DFT results

With r2SCAN meta-GGA, we obtain for Sr3Sn2O7 (Cmc21) a cell volume of 682.1 Å³ and a number of formula units Z of 4.

With r2SCAN meta-GGA, we obtain for LiPdAl2 (Fm-3m) a cell volume (Z = 4) of 222.9 Å³ and a volume per atom of 13.93 Å³.

Calculations on ordered Hf0.5Zr0.5S2 (I41/a) with DFT (PBEsol) yield a cell volume (24 atoms) of 480.9 Å³.

With r2SCAN meta-GGA, we obtain for NRh3Zr5 (P63/mcm) a cell volume of 307.3 Å³ and a number of formula units Z of 2.

Calculations on Cu7Mg (Fm-3m) with r2SCAN meta-GGA yield a cell volume (32 atoms) of 387.8 Å³ and a volume per atom of 12.12 Å³.

With DFT (PBEsol), we obtain for NiAs-type beryllium selenide a cell volume (Z = 2) of 57.90 Å³.

Calculations on stannic oxide (I-4) with MACE-MPA-0 (machine-learned potential) yield a cell volume of 588.2 Å³, a number of formula units Z of 8 and a volume per atom of 24.51 Å³.

With DFT (PBEsol), we obtain for ordered RuGe0.5Si0.5 (Pmc21) a cell volume (8 atoms) of 111.2 Å³.